tetragonal Y2Pd5Au in #139 by r²SCAN -> formation energy per atom -0.90 eV per atom
GaP(110) covered by hexagonal CuAlO2(10-10) by r2SCAN+rVV10 with HSE06 band edges -> barrier height for holes going from CuAlO2 to GaP -0.89 eV, barrier height for electrons going from GaP to CuAlO2 0.40 eV
cubic Ba4O3 in #215 by r2SCAN with spin–orbit coupling (remark: The undoped crystal's own electrons and holes change the coefficient by 10 μV/K or more up to 10¹⁸ per cm³ at 300 K, up to 10¹⁹ at 600 K and up to 10²⁰ at 900 K, and the second set's often at heavier doping and lower temperature too. Those values, of which some even have their sign reversed, hang on the gap, and on giving electrons and holes the same relaxation time. r2SCAN usually makes a gap too narrow. HSE06 gives these bands a gap of 0.46 eV) -> S_undoped(300 K) with DOS scattering 32 μV/K, S_undoped(600 K) with DOS scattering -2 μV/K, S_undoped(900 K) with DOS scattering -2 μV/K
tetragonal ordered Ba0.5Sr0.5CuSeF in #99, La_Ba defect by r2SCAN with HSE06 band edges (remark: further charges may be stable) -> unpaired electron count at charge +1 0.00, unpaired electron count at charge 0 1
hexagonal CaZn2Al3 in #191 by r²SCAN -> minimum Zn–Al interatomic distance 2.63 Å, minimum Ca–Zn interatomic distance 3.21 Å
monoclinic FeCoSi2 in #8 by r²SCAN -> magnetic moment per atom 0.00 μB/atom
orthorhombic tungsten trioxide in #60, free carriers (electrons) by HSE06 with spin–orbit coupling -> S (300 K, doping 1e+18 cm⁻³) -493 μV/K, S (300 K, doping 1e+19 cm⁻³) -302 μV/K, S (300 K, doping 1e+20 cm⁻³) -143 μV/K, S (300 K, doping 1e+21 cm⁻³) -25 μV/K
cobalt triantimonide skutterudite by r2SCAN+rVV10, corrected for spin-orbit coupling -> formation energy per atom -0.15 eV per atom; vs experiment: formation enthalpy = -67 kJ/mol (skutterudite)
monoclinic Zr(PO4)F in #15, O_F defect, in the growth that favours it most by r2SCAN with HSE06 band edges (remark: further charges may be stable) -> formation energy (charge 0, Fermi level at VBM) 1.69 eV, formation energy (charge -1, Fermi level at VBM) 3.19 eV
BiCdO2Cl in P21/m, holes by HSE06 with spin–orbit coupling -> S (900 K, doping 1e+18 cm⁻³) 780 μV/K, S (900 K, doping 1e+19 cm⁻³) 582 μV/K, S (900 K, doping 1e+20 cm⁻³) 384 μV/K, S (900 K, doping 1e+21 cm⁻³) 194 μV/K
tetragonal MgTaPd6 in #123 by optB86b-vdW -> formation energy per atom -0.56 eV per atom
orthorhombic Sc2TiPd3 in #65 by r²SCAN -> L* value 69, CIELAB a* 12, color parameter b* 6, C* value in CIELAB color space 14